Be2ZnSe2Te (I-4m2) was studied in r2SCAN+SOC, where its cell volume (Z = 2) equals 249.5 Å³.
monoclinic Y₂InCu₃O₆ (C2/m) was studied in SevenNet-0+D3(BJ) (machine-learned potential), where its volume of the conventional unit cell equals 357.9 Å³ and its number of formula units Z equals 2.
Within r²SCAN, CrTa17N9 (P1) is found to have a volume of the unit cell of 355.1 Å³ and a number of formula units Z of 1.
cubic La₂CuGe (Fm3̄m) was studied in AM05, where its unit-cell volume (Z = 4) equals 391.0 Å³.
Within HSE, monoclinic Au₂ZnSiSe₂S₂ (C2) (remark: doubtful: it relaxed to a cell whose proportions differ from the given one's by over 8%) is found to have a conventional cell volume (Z = 2) of 373.9 Å³ and a volume per atom of 23.37 Å³.
tetragonal CaPbTi₂O₆ (P4/mmm) was studied in GGA-PBEsol, where its conventional cell volume (Z = 1) equals 117.1 Å³.
Within PBEsol+D3, tetragonal CO₂ (P4₂/mnm) is found to have a volume of the unit cell of 83.98 Å³ and a number of atoms in the cell of 6.
Within rev-vdW-DF2, trigonal Sn₄Si₄C₅Ge₃ (P3m1) is found to have a unit cell volume of 276.9 Å³ and a number of formula units Z of 1.
orthorhombic CdZn₅Se₆ (Amm2) was studied in SevenNet-0+D3(BJ) (machine-learned potential), where its cell volume V (Z = 2) equals 611.1 Å³ and its volume per atom equals 25.46 Å³.
monoclinic SrCd₅O₆ (C2/m) was studied in GGA-PBEsol, where its volume of the conventional unit cell equals 322.9 Å³ and its number of formula units Z equals 2.
Within r2SCAN+rVV10, triclinic C₆H₅K₂NaO₇ (P1̄) is found to have a unit-cell volume (Z = 2) of 451.9 Å³.
Within HSE, CoP3 (Im-3) is found to have a unit cell volume of 448.6 Å³ and a number of atoms in the cell of 32.